Simulation summary

RhEuSi3 in I4mm, No. 107; PBEsol; resistivity at 300 K (a): 20 μΩ cm; resistivity at 300 K (c): 47 μΩ cm
Cu2LiP2 in I4/mmm, No. 139; r2SCAN; resistivity at 300 K (a): 11 μΩ cm; resistivity at 300 K (c): 8.5 μΩ cm
α-Nb2C in Pnma, No. 62; r2SCAN; resistivity at 300 K (a): 41 μΩ cm; resistivity at 300 K (b): 41 μΩ cm; resistivity at 300 K (c): 30 μΩ cm; vs experimental value: Nb2C (hcp, P63/mmc): resistivity = 65 μΩ cm (298 K)
Ni4SmSi in Cmmm, No. 65; r2SCAN; resistivity at 300 K (a): 22 μΩ cm; resistivity at 300 K (b): 14 μΩ cm; resistivity at 300 K (c): 17 μΩ cm
HfMoP in P-62m; r2SCAN; resistivity at 300 K (a): 66 μΩ cm; resistivity at 300 K (c): 27 μΩ cm
Pt8Co in I4/mmm, No. 139; PBEsol; resistivity at 300 K (a): 10 μΩ cm; resistivity at 300 K (c): 9.4 μΩ cm